We ran r²SCAN with HSE06 band edges on an Al-on-Ca antisite defect (AlCa) in grossite Al4CaO7 (in the growth limit that most favours this defect) (remark: further charges may be stable) and found that its defect formation enthalpy with the Fermi energy at midgap is 1.51 eV.

When Ru at an interstitial site (Ru_i) in Dy2O3 (space group Ia-3) (in the growth limit that most favours this defect) is calculated with r²SCAN with HSE06 band edges (remark: further charges may be stable), the defect formation enthalpy with the Fermi energy at midgap is 3.19 eV.

When interstitial O in Na2BeB2O5 (space group C2/c) (in the growth that favours it most) is calculated with r²SCAN with HSE06 band edges, the defect formation enthalpy with the Fermi energy at midgap is 2.16 eV.

We ran r²SCAN+rVV10 with HSE06 band edges on a vacant Te site (VTe) in Al3AgAs2Te2 (space group P-4m2) (in the growth limit that most favours this defect) (remark: further charges may be stable) and found that its defect formation enthalpy with the Fermi energy at midgap is 1.37 eV.

When substitutional N on the O site (NO) in baddeleyite TiO2 (Wyckoff 4e, fractional coordinates (0.05, 0.74, 0.54), defect formation energy minimized over allowed chemical potentials) is calculated with r²SCAN with HSE06 band edges (remark: further charges may be stable), the defect formation enthalpy with the Fermi energy at midgap is 2.35 eV.

We ran r²SCAN with HSE06 band edges on substitutional Si on the N site (SiN) in Y2C3N6 (space group R-3c) (atomic chemical potentials pinned by the products of host decomposition) (remark: further charges may be stable) and found that its defect formation enthalpy with the Fermi energy at midgap is 6.10 eV.

We ran r²SCAN with HSE06 band edges on H at an interstitial site (H_i) in Ag5LaBa2S6 (space group C2/m) (in the growth limit that most favours this defect) and found that its defect formation enthalpy with the Fermi energy at midgap is 1.67 eV.

When substitutional Li on the Sr site (LiSr) in Nb2Sr4O9 (space group P63/m) (Wyckoff position 4f (1/3, 2/3, 0.14), most favorable growth conditions for the defect) is calculated with r²SCAN with HSE06 band edges (remark: further charges may be stable), the defect formation enthalpy with the Fermi energy at midgap is 0.58 eV.